- SnSiC2 in P-4m2, tetragonal: DFT-PBEsol unit cell volume 51.57 Å³, number of atoms in the cell 4, volume per atom 12.89 Å³
- YTh4 intermetallic in Immm, orthorhombic: DFT-r2SCAN volume of the conventional unit cell 322.7 Å³, number of atoms in the cell 10, volume per atom 32.27 Å³
- SnPb2S2Te in P-3m1, trigonal: WC cell volume V (6 atoms) 163.5 Å³, volume per atom 27.24 Å³
- Ba4Se3S5 in P1: MACE-MPA-0+D3(BJ) (machine-learned potential) unit-cell volume 369.5 Å³, number of formula units Z 1
- BaPdAgZn intermetallic in R3m, rhombohedral: WC unit cell volume (hexagonal axes, Z = 3) 287.7 Å³
- LiBOF2 in Cc, monoclinic: DFT-PBE volume of the conventional unit cell 224.6 Å³, number of formula units Z 4
- Ni2AlSi (nickel aluminum silicide) in Pmc2_1, orthorhombic: DFT-PBE cell volume (Z = 2) 101.3 Å³, volume per atom 12.66 Å³
- Ga4Zn4BaCs2Sb8O32 in P-4, tetragonal: DFT-r2SCAN volume of the unit cell 657.9 Å³, number of atoms in the cell 51
- CsBaI3 (cesium barium iodide) in Cmcm, orthorhombic: MACE-MPA-0 (machine-learned potential) unit cell volume (Z = 4) 1100 Å³, volume per atom 54.98 Å³
- L11 CoPt in R-3m: EAM (force field) volume of the unit cell (hexagonal axes, 6 atoms) 77.47 Å³
- W2MoO9 in Cmmm: DFT-PBE volume of the unit cell 368.2 Å³, number of atoms in the cell 24
- Ba4SbTe2Cl in I4/mmm, tetragonal: mBEEF unit cell volume 691.5 Å³, number of atoms in the cell 16
- Nd2Tb4O10 in C2/m, monoclinic: DFT-r2SCAN cell volume V 902.4 Å³, number of formula units Z 4
- VPF in Cmmm, orthorhombic: MACE-MPA-0 (machine-learned potential) (remark: not the ground state; doubtful: it relaxed to a cell whose proportions differ from the given one's by over 8%) unit-cell volume 199.4 Å³, number of formula units Z 4, volume per atom 16.62 Å³
- Ta2BiO6F in Imma, orthorhombic: DFT-r2SCAN unit-cell volume 572.4 Å³, number of formula units Z 4, volume per atom 14.31 Å³
- TiSiC2 in Pmc2_1, orthorhombic: PET-MAD-S 1.6 (machine-learned potential) cell volume V 90.06 Å³, number of atoms in the cell 8
- BaZnGe (barium zinc germanide) in Cmcm, orthorhombic: SevenNet-0 (machine-learned potential) volume of the unit cell 340.7 Å³, number of atoms in the cell 12
- V4Zr4SiGe3 in I4mm, tetragonal: DFT-r2SCAN unit-cell volume 401.1 Å³, number of formula units Z 2
- chalcopyrite GaAgSe2: PET-MAD-S 1.6 (machine-learned potential) unit-cell volume (16 atoms) 397.9 Å³, volume per atom 24.87 Å³
- Mg7SeTe6 in R-3m, rhombohedral: DFT-PBE unit cell volume (hexagonal axes, 42 atoms) 1083 Å³
- Gd7Ti5O20 in Pm: DFT-r2SCAN conventional cell volume 432.6 Å³, number of atoms in the cell 32, volume per atom 13.52 Å³
- Zn2Al intermetallic in Cmmm, orthorhombic: r²SCAN+rVV10 cell volume V (Z = 4) 178.3 Å³
- CaMgSi in P4/nmm: DFT-r2SCAN cell volume V (Z = 2) 139.8 Å³
- Ru2PtNi intermetallic in C2/m, monoclinic: SevenNet-l3i5 (machine-learned potential) cell volume (Z = 2) 110.4 Å³
- Pb2SrTe2Se in C2/m, monoclinic: DFT-HSE06 volume of the conventional unit cell (24 atoms) 809.5 Å³
- CuSeO4 in Pnma, orthorhombic: r²SCAN+rVV10 unit cell volume 290.6 Å³, number of atoms in the cell 24
- Hf3CN2 in Immm: DFT-r2SCAN unit cell volume (Z = 2) 142.6 Å³
- WSiC2 in P6_3mc, hexagonal: DFT-PBEsol unit-cell volume 92.23 Å³, number of formula units Z 2
- Pd8Ga2P (palladium gallium phosphide) in C2/m, monoclinic: DFT-r2SCAN unit-cell volume 326.5 Å³, number of atoms in the cell 22
- TiZrGe2O8 in Cmm2, orthorhombic: DFT-r2SCAN unit cell volume 251.0 Å³, number of atoms in the cell 24
- TaGe (tantalum germanide) in F-43m, cubic: DFT-r2SCAN unit cell volume (Z = 4) 197.2 Å³, volume per atom 24.65 Å³
- Y2ZnIn intermetallic in P4/mmm, tetragonal: DFT-PBEsol unit-cell volume 94.46 Å³, number of atoms in the cell 4